chalcopyrite AgGaS2 [I-42d] (-1.5% biaxial strain in the (001) plane) was studied in MACE-MPA-0 (machine-learned potential), where its ΔE vs. the undeformed cell equals 1.740 meV/atom and its mean in-plane stress σ∥ (positive = tensile) equals -0.851 GPa.
Y2PtGa2 [C2/m, monoclinic] was studied in DFT (r2SCAN), where its L* (CIELAB colour) equals 74, its CIELAB red-green coordinate a* equals 5, its color parameter b* equals 6 and its chroma C* equals 8.
Ag3(PO4)2 [P2_1/c, monoclinic] was studied in DFT (r2SCAN), where its P–O nearest-neighbor distance equals 1.50 Å and its Ag–O nearest-neighbor distance equals 2.14 Å.
Within r²SCAN+rVV10, a film of TiTc(100) [Pm-3m] on HfSiO4(110) [I4_1/amd] (remark: this method failed a lab check: work of separation) is found to have a work of separation (WoS) of 1.62 J m⁻².
Within DFT (r2SCAN), CaCo2In5 [Immm, orthorhombic] is found to have a cohesive energy Ec of 2.99 eV per atom and a mass per unit volume of 6.96 g/cm³.
a film of CuGaS2(101) [I-42d] on CdP2(110) [Pna2_1] was studied in r²SCAN+rVV10, where its work of separation (WoS) equals 1.17 J m⁻², its minimum atom–atom distance between film and substrate equals 2.26 Å and its potential step due to the interface dipole equals 0.628 eV.
CdI2-type vanadium(II) iodide was studied in r²SCAN+U+rVV10, where its V–I nearest-neighbor distance equals 2.86 Å.
Within DFT (r2SCAN), CeScGe [I4/mmm, tetragonal] is found to have a mass per unit volume of 5.67 g/cm³ and a cohesive energy Ec of 4.73 eV per atom.
K4Cd2PbSn [Amm2, orthorhombic] was studied in r²SCAN + SOC, where its valence-band spin splitting equals 10 meV, its valence-band spin-splitting coefficient α equals 0.33 eV Å and its magnitude of the conduction-band spin splitting equals 7 meV.
Zn_Ga in RuIr6Ga [P4/mmm, tetragonal] (1 out of 4) was studied in HSE12s, where its DOS within ~0.4 eV of EF equals 0.467 states/eV per atom.
Within r²SCAN+rVV10, CsRhIrSb2 [I-4m2, tetragonal] is found to have a mean net atomic charge of Cs from Bader analysis of 0.71 e, a mean net atomic charge of Rh from Bader analysis of -0.39 e, a mean net atomic charge of Ir from Bader analysis of -0.73 e and a mean net atomic charge of Sb from Bader analysis of 0.21 e.
PbBrI [P2_1/m, monoclinic] was studied in rVV10, where its lowest Γ-point phonon frequency excluding acoustic modes (imaginary reported as negative) equals 16.40 1/cm.
Within r²SCAN+rVV10, interstitial S in MgHgZn2Se4 [I-42m] is found to have an E_bind (single S interstitial) of -1.07 eV, a relaxation volume of one S interstitial of 18.5 Å3 and a S-induced change in net cell magnetic moment (one atom added) of 0.00 μ_B.
Within hybrid DFT (HSE06), Ba8Sr8Ca8Mo7TeO48 [F-43m, cubic] is found to have a computed bandgap of 3.53 eV.
ZnGaIr4Te4 [P-3m1, trigonal] was studied in DFT (r2SCAN), where its formation energy equals -0.15 eV per atom.
H_i in Zn2GaO2N [Cmc2_1, orthorhombic] was studied in hybrid DFT (HSE06), where its transition level ε(1+/0) measured from the VBM equals 2.61 eV and its transition level ε(1+/0) measured down from the CBM equals 0.03 eV.